In2WO6 in P2_12_12_1, start: r²SCAN; GW (G₀W₀@r²SCAN); calculated energy gap: 4.44 eV
Sr2CaGeTe4 in P2/m; r²SCAN; calculated energy gap: 2.11 eV